{"formula": "Ta3Mn7FeAl", "sg": "P3m1", "xc": "DFT-r2SCAN", "distance to the convex hull [meV per atom]": 54, "atomization energy per atom [eV atom⁻¹]": 4.64, "total DOS at the Fermi energy [per eV per atom]": 0.73, "Sommerfeld constant without mass enhancement [mJ/(mol K²)]": 20.5, "mass density [g/cm3]": 10.32, "formation energy with SOC [eV atom⁻¹]": -0.084}
{"formula": "Sc2Ir3Ga5", "sg": "Cmc2_1", "xc": "DFT-r2SCAN", "distance to the convex hull [meV per atom]": 50, "atomization energy per atom [eV atom⁻¹]": 5.08, "total DOS at the Fermi energy [per eV per atom]": 0.43, "Sommerfeld constant without mass enhancement [mJ/(mol K²)]": 10.2, "mass density [g/cm3]": 10.15, "formation energy with SOC [eV atom⁻¹]": -0.707}
{"formula": "Nb3C2", "sg": "P4/mbm", "xc": "PBEsol+DMFT", "electronic specific heat coefficient [mJ/(mol K²)]": 5.755}
{"formula": "Mg6ZnIn5", "sg": "P2/m", "xc": "DFT-r2SCAN", "distance to the convex hull [meV per atom]": 27, "atomization energy per atom [eV atom⁻¹]": 2.09, "total DOS at the Fermi energy [per eV per atom]": 0.35, "Sommerfeld constant without mass enhancement [mJ/(mol K²)]": 10.0, "mass density [g/cm3]": 4.98}
{"formula": "Zn3MnSe4", "sg": "P-43m", "xc": "DFT-r2SCAN", "C_v(50 K) [J/(mol K)]": 67.2, "C_v(100 K) [J/(mol K)]": 133.6, "C_v(200 K) [J/(mol K)]": 178.4, "C_v(298 K) [J/(mol K)]": 189.6, "C_v(600 K) [J/(mol K)]": 196.8, "C_v(1000 K) [J/(mol K)]": 198.4}
{"formula": "Hf3FeZn", "sg": "Fmmm", "xc": "DFT-r2SCAN", "distance to the convex hull [meV per atom]": 143, "atomization energy per atom [eV atom⁻¹]": 5.10, "total DOS at the Fermi energy [per eV per atom]": 0.91, "Sommerfeld constant without mass enhancement [mJ/(mol K²)]": 10.75, "mass density [g/cm3]": 11.87, "formation energy with SOC [eV atom⁻¹]": -0.059}
{"formula": "InVO4 (indium vanadate)", "sg": "Pnc2", "xc": "DFT-r2SCAN", "C_v(50 K) [J/(mol K)]": 15.0, "C_v(100 K) [J/(mol K)]": 43.2, "C_v(200 K) [J/(mol K)]": 85.8, "C_v(298 K) [J/(mol K)]": 110.4, "C_v(600 K) [J/(mol K)]": 136.8, "C_v(1000 K) [J/(mol K)]": 144.6}
{"formula": "pure Cu4Al", "xc": "DFT-r2SCAN", "ΔV/V on formation from the elements [%]": -1.20, "formation enthalpy [kJ/mol]": -60.10, "energy with respect to the most stable combination of other phases [kJ/mol]": 17.80, "elastic modulus (E) [GPa]": 145.700, "B [GPa]": 144.9, "isotropic shear modulus G [GPa]": 54.7}
{"formula": "Rh7Ge", "sg": "Fm-3m", "xc": "DFT-r2SCAN", "distance to the convex hull [meV per atom]": 36, "atomization energy per atom [eV atom⁻¹]": 5.38, "total DOS at the Fermi energy [per eV per atom]": 0.87, "Sommerfeld constant without mass enhancement [mJ/(mol K²)]": 16.32, "mass density [g/cm3]": 11.96}
{"formula": "Sc2ZrPt2", "sg": "P4/mbm", "xc": "DFT-r2SCAN", "distance to the convex hull [meV per atom]": 102, "atomization energy per atom [eV atom⁻¹]": 6.03, "total DOS at the Fermi energy [per eV per atom]": 0.88, "Sommerfeld constant without mass enhancement [mJ/(mol K²)]": 10.40, "mass density [g/cm3]": 9.62, "formation energy with SOC [eV atom⁻¹]": -1.003}
{"formula": "Fe4STe3", "sg": "P4mm", "case": "+4.5% biaxial strain parallel to (001), zero out-of-plane strain", "xc": "PBEsol+DMFT", "electronic specific heat coefficient [mJ/(mol K²)]": 62.304}
{"formula": "LaCuAl4Ge2", "sg": "R-3m", "xc": "DFT-r2SCAN", "distance to the convex hull [meV per atom]": 0.0, "atomization energy per atom [eV atom⁻¹]": 4.19, "total DOS at the Fermi energy [per eV per atom]": 0.18, "Sommerfeld constant without mass enhancement [mJ/(mol K²)]": 3.44, "mass density [g/cm3]": 4.78}